| Crystal | Space group | System | Method | Remark | Result |
|---|---|---|---|---|---|
| ReVTa | Imma | - | r2SCAN meta-GGA | - | volume 16 Å³ per atom |
| Cu₂O₂F | C2/c | - | r2SCAN meta-GGA | has imaginary modes | most imaginary phonon frequency -344 cm-1 |
| Co3Cu3Te8 | R-3m | - | MS-B86bl | - | density of states within about 0.4 eV of the Fermi level 0.434 states/eV per atom |
| Al₂B₄SbPAs₄ | Cm | - | DFT-LDA | - | energy of mixing from AlB2PAs2 and AlB2SbAs2 in the Imm2 structure 21.62 meV/atom |
| MgPt6Zn | Fm-3m | - | GGA-PBEsol | - | lowest optical phonon at the zone centre (negative if imaginary) 71.11 cm⁻¹; electron-phonon coupling constant λ 0.487; electrons' mean free path at 300 K 5.876 nm |
| Zn₆Pt₃La₂ | P6̄2m | - | r2SCAN meta-GGA | - | reflectance (450 nm) 54 %; reflectance (550 nm) 60 %; reflectance (633 nm) 65 %; reflectance (650 nm) 66 % |
| Mg₂BN₂Cl | Pbca | absolute temperature 300 K | r2SCAN meta-GGA | - | frequency below which heat is carried in 100 nm grains (50%) 66 cm-1; frequency below which heat is carried in 100 nm grains (90%) 327 cm-1 |
| SnCu₄Sc | F4̄3m | - | SevenNet-0 (machine-learned potential) | - | formation energy -0.3 eV per atom |
| Tl₄H₄TeSe₃ | P1 | - | r2SCAN+D3(BJ) | doubtful: the cell may not be fully relaxed | highest zone-centre vibration of the computed cell 4338 cm⁻¹ |
| C12H9InO6 | Pmc21 | - | r2SCAN+rVV10 | - | electrons per atom (filled shells, C 2p) 2.7; band centre from the valence band top (filled shells, C 2p) -5.22 eV; electrons per atom (filled shells, O 2p) 4.8; band centre from the valence band top (filled shells, O 2p) -4.15 eV |
| BaSr3O4 | Cmmm | - | r2SCAN meta-GGA | - | vibrational free energy (50 K) 37 meV/atom; vibrational free energy (100 K) 35 meV/atom; vibrational free energy (200 K) 19 meV/atom; vibrational free energy (298 K) -8 meV/atom; vibrational free energy (600 K) -129 meV/atom; vibrational free energy (1000 K) -350 meV/atom |
| Bi24Ga7BO48 | Cm | - | r2SCANh | - | formation energy -1.4 eV per atom |
| stannite Cu2CdSnS4 | I-42m | - | r2SCAN+SOC | The undoped crystal's own electrons and holes change the coefficient by 10 μV/K or more up to 10¹⁸ per cm³ at 300 K, up to 10¹⁹ at 600 K and up to 10²⁰ at 900 K, and the second set's often at heavier doping and lower temperature too. Those values, of which some even have their sign reversed, hang on the gap, and on giving electrons and holes the same relaxation time. r2SCAN usually makes a gap too narrow. HSE06 gives these bands a gap of 1.07 eV | undoped carriers of each sign (300 K) 2.8e+16 per cm³; undoped carriers of each sign (600 K) 1.4e+18 per cm³; undoped carriers of each sign (900 K) 7.1e+18 per cm³ |
| NbLa₂LiO₆ | P2₁/c | - | BLYP | - | calculated band gap 3.5 eV |
| C₄H₄BrN₂NaO₃ | C2/c | Cl_{O} center, 8f (0.15, 0.36, 0.86), at equilibrium with the competing phases the host would decompose into | r2SCAN+rVV10 with HSE06 band edges | - | formation energy with Fermi level at valence band top (charge +1) 0.81 eV; formation energy with Fermi level at valence band top (charge 0) 2.58 eV; formation energy with Fermi level at valence band top (charge -1) 6.51 eV |
| Ga₂Rh₂ScLa(011̄2) surface | P3̄m1 | Rh termination above Ga | r2SCAN meta-GGA | - | tensile surface stress averaged over directions 1.0 N/m |